HSE06 + SOC predicts that monoclinic Ba2SiTe4 (P21/m, monoclinic) has a undoped conductivity over relaxation time (900 K) of 0.00029 ×10¹⁸ per Ω m s.

r2SCAN + SOC predicts that cubic lanthanum(III) hydride (Fm-3m, cubic) (remark: The undoped crystal's own electrons and holes change the coefficient by 10 μV/K or more up to 10¹⁸ per cm³ at 300 K, up to 10¹⁹ at 600 K and up to 10²⁰ at 900 K, and the second set's often at heavier doping and lower temperature too. Those values hang on the gap, and on giving electrons and holes the same relaxation time. r2SCAN usually makes a gap too narrow. HSE06 gives these bands a gap of 0.21 eV) has a undoped conductivity over relaxation time (300 K) of 0.31 ×10¹⁸ per Ω m s, a undoped conductivity over relaxation time (600 K) of 1.9 ×10¹⁸ per Ω m s and a undoped conductivity over relaxation time (900 K) of 4.7 ×10¹⁸ per Ω m s.

HSE06 + SOC gives monoclinic silver tetrachloroaurate (C2/c, monoclinic) a undoped conductivity over relaxation time (900 K) of 8.3e-05 ×10¹⁸ per Ω m s.

r2SCAN + SOC gives W3MoSe8 (P-6m2) (remark: The undoped crystal's own electrons and holes change the coefficient by 10 μV/K or more up to 10¹⁸ per cm³ at 900 K, and the second set's often at heavier doping and lower temperature too. Those values hang on the gap, and on giving electrons and holes the same relaxation time. r2SCAN usually makes a gap too narrow. HSE06 gives these bands a gap of 1.31 eV) a undoped conductivity over relaxation time (600 K) of 0.00052 ×10¹⁸ per Ω m s and a undoped conductivity over relaxation time (900 K) of 0.024 ×10¹⁸ per Ω m s.

r2SCAN + SOC predicts that luzonite-type InGa3P4 has a undoped conductivity over relaxation time (900 K) of 0.00039 ×10¹⁸ per Ω m s.

r2SCAN + SOC gives tetragonal AgMg2GaTe4 (I-42m, tetragonal) a undoped conductivity over relaxation time (900 K) of 0.00034 ×10¹⁸ per Ω m s.

r2SCAN + SOC gives monoclinic CdSnAsP (Cc, monoclinic) (remark: The undoped crystal's own electrons and holes change the coefficient by 10 μV/K or more up to 10¹⁸ per cm³ at 600 K and up to 10¹⁹ at 900 K, and the second set's often at heavier doping and lower temperature too. Those values, of which some even have their sign reversed, hang on the gap, and on giving electrons and holes the same relaxation time. r2SCAN usually makes a gap too narrow. HSE06 gives these bands a gap of 0.74 eV) a undoped conductivity over relaxation time (300 K) of 0.00050 ×10¹⁸ per Ω m s, a undoped conductivity over relaxation time (600 K) of 0.064 ×10¹⁸ per Ω m s and a undoped conductivity over relaxation time (900 K) of 0.40 ×10¹⁸ per Ω m s.

r2SCAN + SOC gives trigonal InGeTe3 (P-31m, trigonal) (remark: The undoped crystal's own electrons and holes change the coefficient by 10 μV/K or more up to 10¹⁸ per cm³ at 600 K and up to 10¹⁹ at 900 K, and the second set's often at heavier doping and lower temperature too. Those values, of which some even have their sign reversed, hang on the gap, and on giving electrons and holes the same relaxation time. r2SCAN usually makes a gap too narrow. HSE06 gives these bands a gap of 0.78 eV) a undoped conductivity over relaxation time (300 K) of 5.3e-05 ×10¹⁸ per Ω m s, a undoped conductivity over relaxation time (600 K) of 0.028 ×10¹⁸ per Ω m s and a undoped conductivity over relaxation time (900 K) of 0.34 ×10¹⁸ per Ω m s.

r2SCAN + SOC predicts that orthorhombic lead monoselenide (Cmcm, orthorhombic) (remark: The undoped crystal's own electrons and holes change the coefficient by 10 μV/K or more up to 10¹⁹ per cm³ at 900 K, and the second set's often at heavier doping and lower temperature too. Those values hang on the gap, and on giving electrons and holes the same relaxation time. r2SCAN usually makes a gap too narrow. HSE06 gives these bands a gap of 0.88 eV) has a undoped conductivity over relaxation time (600 K) of 0.011 ×10¹⁸ per Ω m s and a undoped conductivity over relaxation time (900 K) of 0.23 ×10¹⁸ per Ω m s.

r2SCAN + SOC predicts that tetragonal Sr2CuGaO3S (P4/nmm, tetragonal) (remark: The undoped crystal's own electrons and holes change the coefficient by 10 μV/K or more up to 10¹⁸ per cm³ at 900 K, and the second set's often at heavier doping and lower temperature too. Those values hang on the gap, and on giving electrons and holes the same relaxation time. r2SCAN usually makes a gap too narrow. HSE06 gives these bands a gap of 2.05 eV) has a undoped conductivity over relaxation time (a, 600 K) of 8.4e-05 ×10¹⁸ per Ω m s, a undoped conductivity over relaxation time (a, 900 K) of 0.0065 ×10¹⁸ per Ω m s, a undoped conductivity over relaxation time (c, 600 K) of 3.3e-05 ×10¹⁸ per Ω m s and a undoped conductivity over relaxation time (c, 900 K) of 0.0021 ×10¹⁸ per Ω m s.

r2SCAN + SOC predicts that monoclinic Be2Ge2As3P (C2, monoclinic) (remark: The undoped crystal's own electrons and holes change the coefficient by 10 μV/K or more up to 10¹⁸ per cm³ at 900 K, and the second set's often at heavier doping and lower temperature too. Those values hang on the gap, and on giving electrons and holes the same relaxation time. r2SCAN usually makes a gap too narrow. HSE06 gives these bands a gap of 1.24 eV) has a undoped conductivity over relaxation time (best conducting, 600 K) of 0.0013 ×10¹⁸ per Ω m s, a undoped conductivity over relaxation time (best conducting, 900 K) of 0.043 ×10¹⁸ per Ω m s, a undoped conductivity over relaxation time (second, 600 K) of 0.0012 ×10¹⁸ per Ω m s, a undoped conductivity over relaxation time (second, 900 K) of 0.038 ×10¹⁸ per Ω m s, a undoped conductivity over relaxation time (third, 600 K) of 0.00069 ×10¹⁸ per Ω m s and a undoped conductivity over relaxation time (third, 900 K) of 0.024 ×10¹⁸ per Ω m s.

r2SCAN + SOC gives Cu2MgSnSe4 (P-42m) (remark: The undoped crystal's own electrons and holes change the coefficient by 10 μV/K or more up to 10²⁰ per cm³ at 300 K, up to 10²¹ at 600 K and up to 10²¹ at 900 K, and the second set's often at heavier doping and lower temperature too. Those values, of which some even have their sign reversed, hang on the overlap, and on giving electrons and holes the same relaxation time. r2SCAN can close a real gap. HSE06 gives these bands a gap of 0.40 eV) a undoped conductivity over relaxation time (300 K) of 5.1 ×10¹⁸ per Ω m s, a undoped conductivity over relaxation time (600 K) of 7.9 ×10¹⁸ per Ω m s and a undoped conductivity over relaxation time (900 K) of 12 ×10¹⁸ per Ω m s.

r2SCAN + SOC predicts that Ag2SnTe2S (Cmc21) (remark: The undoped crystal's own electrons and holes change the coefficient by 10 μV/K or more up to 10¹⁹ per cm³ at 300 K, up to 10²⁰ at 600 K and up to 10²⁰ at 900 K, and the second set's often at heavier doping and lower temperature too. Those values, of which some even have their sign reversed, hang on the gap, and on giving electrons and holes the same relaxation time. r2SCAN usually makes a gap too narrow. HSE06 gives these bands a gap of 0.52 eV) has a undoped conductivity over relaxation time (c, 300 K) of 0.19 ×10¹⁸ per Ω m s, a undoped conductivity over relaxation time (c, 600 K) of 1.4 ×10¹⁸ per Ω m s and a undoped conductivity over relaxation time (c, 900 K) of 3.0 ×10¹⁸ per Ω m s.

HSE06 + SOC gives orthorhombic copper silver sulfide (Cmcm, orthorhombic) a undoped conductivity over relaxation time (a, 600 K) of 0.00029 ×10¹⁸ per Ω m s, a undoped conductivity over relaxation time (a, 900 K) of 0.018 ×10¹⁸ per Ω m s, a undoped conductivity over relaxation time (b, 900 K) of 0.011 ×10¹⁸ per Ω m s, a undoped conductivity over relaxation time (c, 600 K) of 0.00018 ×10¹⁸ per Ω m s and a undoped conductivity over relaxation time (c, 900 K) of 0.0099 ×10¹⁸ per Ω m s.

r2SCAN + SOC gives monoclinic MgZn7O8 (Cm, monoclinic) a undoped conductivity over relaxation time (900 K) of 0.00069 ×10¹⁸ per Ω m s.

HSE06 + SOC predicts that cubic lead polonide (Fm-3m, cubic) has a undoped conductivity over relaxation time (300 K) of 15 ×10¹⁸ per Ω m s, a undoped conductivity over relaxation time (600 K) of 33 ×10¹⁸ per Ω m s and a undoped conductivity over relaxation time (900 K) of 54 ×10¹⁸ per Ω m s.